## monoclinic MgCdZn₂Se₄ [Cm, #8]
r2SCAN meta-GGA results
volume of the conventional unit cell: 400.6 Å³
number of formula units Z: 2

## NaCl-type gallium monotelluride
GGA-PBEsol results
volume of the conventional unit cell: 195.6 Å³
number of atoms in the cell: 8
volume per atom: 24.45 Å³